DFT results

Task: estimate the r²SCAN result for ullmannite-type BiIrTe.
Answer: electronic permittivity 23.4, ionic permittivity 7.41, refractive index 4.83, birefringence 0.000, reflectance below the gap 0.432 and electronic polarisability 14.9 Å³ per formula unit

Q: What does r²SCAN give for K3VO3S (P2_1/m, #11)?
A: The electronic permittivity is 2.91, the ionic permittivity is 3.99, the refractive index is 1.71, the birefringence is 0.104, the reflectance below the gap is 0.068 and the electronic polarisability is 15.3 Å³ per formula unit.